DFT results

r2SCAN with HSE06 band edges gives Mg vacancy in MgTeO4 (space group P2/c) (remark: further charges may be stable) a ZPL (e⁻ capture at q = -1) of 1.60 eV, a dFC (electron capture, initial charge state -1) of 1.17 eV, a mean phonon energy ħω for electron capture at q = -1 of 62 meV, a lower bound on the Huang–Rhys factor S for electron capture in charge state -1 of 18.9 and a configuration-coordinate crossing-point barrier for electron capture by the -1 charge state of 0.04 eV.
r2SCAN with HSE06 band edges gives a substitutional sulfur impurity at the chlorine site in Na6CdCl8 (sodium cadmium chloride) (space group Fm-3m, #225) (Wyckoff position 24e at (0.24, 0, 0)) a ZPL (e⁻ capture at q = 0) of 3.06 eV, a dFC (electron capture, initial charge state 0) of 1.14 eV, a mean phonon energy ħω for electron capture at q = 0 of 23 meV, a lower bound on the Huang–Rhys factor S for electron capture in charge state 0 of 48.8, a configuration-coordinate crossing-point barrier for electron capture by the 0 charge state of 0.81 eV and a peak photon energy emitted if electron capture by the 0 charge state is radiative of 1.92 eV.
r2SCAN with HSE06 band edges gives K on Ba's site in BaSrZn2O2Se2 (space group P3m1) (remark: further charges may be stable) a ZPL (e⁻ capture at q = 0) of 2.68 eV, a dFC (electron capture, initial charge state 0) of 0.64 eV, a mean phonon energy ħω for electron capture at q = 0 of 31 meV, a lower bound on the Huang–Rhys factor S for electron capture in charge state 0 of 20.7, a configuration-coordinate crossing-point barrier for electron capture by the 0 charge state of 1.60 eV and a peak photon energy emitted if electron capture by the 0 charge state is radiative of 2.03 eV.
r2SCAN with HSE06 band edges predicts that a substitutional nitrogen impurity at the oxygen site in high-temperature monoclinic BiO4P (Wyckoff position 2e at (0.76, 0.25, 0.32)) has a ZPL (e⁻ capture at q = 0) of 3.61 eV, a dFC (electron capture, initial charge state 0) of 1.33 eV, a mean phonon energy ħω for electron capture at q = 0 of 68 meV, a lower bound on the Huang–Rhys factor S for electron capture in charge state 0 of 19.6, a configuration-coordinate crossing-point barrier for electron capture by the 0 charge state of 0.98 eV and a peak photon energy emitted if electron capture by the 0 charge state is radiative of 2.28 eV.